DFT results

| formula | space group | case | theory | linear-response MFA antiferromagnetic transition temperature T_N [K] | paramagnetic Curie temperature θ_p from linear-response theory [K] | spin-wave bandwidth (linear response) [meV] | linear-response magnon speed [km s⁻¹] |
|---|---|---|---|---|---|---|---|
| CeMnFeB₆ (cerium manganese iron boride) | #44 | transition: Néel | r2SCAN linear response | 1253 | 479 | 766 | 62.4 |